ScAl3N4 (space group Cm), (1 0 -1)-oriented surface by DFT (r2SCAN) => surface energy 1.94 J/m2
MgHg2Cd2Te5 (space group I-4m2), (1110)-oriented surface, MgHg2Cd2Te5 termination above MgHg2Cd2Te5 by r²SCAN+rVV10 => surface energy 0.34 J/m2
LaPt2B (space group P6_222), (10-10)-oriented surface, a half-occupied layer of LaB termination above 2 Pt by DFT (r2SCAN) => surface energy 1.50 J/m2
stannite Cu2BeSnS4, (0 0 1)-oriented surface by DFT (r2SCAN) => surface energy 0.52 J/m2
TlNbSe3 (space group P2_12_12_1), (1 0 0)-oriented surface by r²SCAN+rVV10 => surface energy 0.40 J/m2
V7W (space group R-3m), (01-12)-oriented surface by DFT (r2SCAN) => surface energy 2.57 J/m2
LaTiO2N (space group Pna2_1), (0 1 0)-oriented surface by DFT (r2SCAN) => surface energy 1.30 J/m2
MgRu2O6 (space group P4_2/mnm), (1 0 1)-oriented surface by DFT (r2SCAN) => surface energy 1.34 J/m2
Nd2Bi (space group I4/mmm), (1 1 4)-oriented surface by r²SCAN+rVV10 => surface energy 1.03 J/m2
Sr3Ta2O8 (space group C2/c), (001) surface, ending in half a plane of Sr over O by DFT (r2SCAN) => surface energy 0.78 J/m2
Sc4RuPt3 (space group P4/mmm), (104) surface, ending in Sc4RuPt3 over Sc4RuPt3 by DFT (r2SCAN) => surface energy 1.51 J/m2
Na4PbO4 (space group P-1), (1 1 0)-oriented surface by r²SCAN+rVV10 => surface energy 0.64 J/m2
wolframite-type MgMoO4, (0 0 1)-oriented surface, 7.3 Å film by DFT (r2SCAN) => surface energy 1.16 J/m2
Ti6GeN (space group R-3m), (01-12)-oriented surface by DFT (r2SCAN) => surface energy 2.20 J/m2
Ge3P4 (space group Pnma), (1 0 0)-oriented surface by DFT (r2SCAN) => surface energy 0.42 J/m2
Zr3Bi (space group I-4), (001) surface by DFT (r2SCAN) => surface energy 1.23 J/m2